DFT results

- ErIrGe2 (Immm): r2SCAN meta-GGA average QTAIM atomic volume of Er 15.6 Å³, average QTAIM atomic volume of Ir 22.7 Å³, average QTAIM atomic volume of Ge 18.1 Å³